{"compound": "cubic V₃In", "space_group": "Pm3̄n, no. 223", "method": "HSE12s", "remark": "other calculations of this phase find no net moment", "magnetic moment [μB per formula unit]": 5.94}
{"compound": "YTiAu2Ge2", "space_group": "P3m1", "method": "PBEsol+SOC", "remark": "another spin order may be lower", "magnetic moment [μB per formula unit]": 0.97}
{"compound": "monoclinic Sr₃ThHf₂N₆", "space_group": "C2/m, no. 12", "method": "r2SCAN", "magnetic moment [μB per formula unit]": 0.00}
{"compound": "orthorhombic BaCaMgAs₂", "space_group": "Cmc2₁, no. 36", "method": "r2SCAN+rVV10", "magnetic moment [μB per formula unit]": 0.00}
{"compound": "tetragonal PdSb₂O₆", "space_group": "P4₂/mnm, no. 136", "method": "r2SCAN", "magnetic moment [μB per formula unit]": 0.00}
{"compound": "Ba3InSe4Cl", "space_group": "I4/mcm", "method": "r2SCAN", "magnetic moment [μB per formula unit]": 0.00}
{"compound": "rutile-type cobalt difluoride", "method": "PBE+U", "remark": "other calculations of this phase find no net moment", "magnetic moment [μB per formula unit]": 3.0}
{"compound": "VO", "space_group": "C2/m", "method": "r2SCAN", "magnetic moment [μB per formula unit]": 0.00}
{"compound": "monoclinic SrLaO₂(O₂)", "space_group": "Cm, no. 8", "method": "r2SCAN", "magnetic moment [μB per formula unit]": 1.00}
{"compound": "rhombohedral MgCu₃ZnIn", "space_group": "R3m, no. 160", "method": "r2SCAN", "magnetic moment [μB per formula unit]": 0.00}
{"compound": "6H-Ba₃CoSb₂O₉", "method": "r2SCAN+U", "magnetic moment [μB per formula unit]": 0.00}
{"compound": "orthorhombic Pb₂OIF", "space_group": "Cmme, no. 67", "method": "r2SCAN", "magnetic moment [μB per formula unit]": 0.00}
{"compound": "tetragonal RbInS₂", "space_group": "I4̄2d, no. 122", "method": "r2SCAN+rVV10", "magnetic moment [μB per formula unit]": 0.00}
{"compound": "orthorhombic AgMnAsO₄", "space_group": "Pnma, no. 62", "method": "r2SCAN+U+rVV10", "magnetic moment [μB per formula unit]": 0.00}
{"compound": "ReB2-type ruthenium diboride", "method": "r2SCAN", "magnetic moment [μB per formula unit]": 0.00}
{"compound": "tetragonal K₂(N₃)Br", "space_group": "P4/mbm, no. 127", "method": "HSE06", "magnetic moment [μB per formula unit]": 0.00}
{"compound": "monoclinic AgFe₃S₅", "space_group": "P2₁, no. 4", "method": "r2SCAN", "magnetic moment [μB per formula unit]": 0.00}
{"compound": "wurtzite gallium(III) nitride", "method": "HSE06", "magnetic moment [μB per formula unit]": 0.00}
{"compound": "hexagonal WReSe₄", "space_group": "P6̄m2, no. 187", "method": "PBE", "magnetic moment [μB per formula unit]": 0.37}
{"compound": "V7TlO12", "space_group": "C2/m", "method": "PBE+U", "remark": "another spin order may be lower", "magnetic moment [μB per formula unit]": 12.0}
{"compound": "cubic TaRh₃H", "space_group": "Pm3̄m, no. 221", "method": "PBE", "magnetic moment [μB per formula unit]": 0.00}
{"compound": "rhombohedral KTlBi₂Te₄", "space_group": "R3̄m, no. 166", "method": "r2SCAN+rVV10", "magnetic moment [μB per formula unit]": 0.00}
{"compound": "tetragonal Fe₃NiAs₂", "space_group": "P4mm, no. 99", "method": "r2SCAN", "magnetic moment [μB per formula unit]": 0.00}
{"compound": "ZnGaAsTe", "space_group": "P-3m1", "method": "r2SCAN+rVV10", "magnetic moment [μB per formula unit]": 0.00}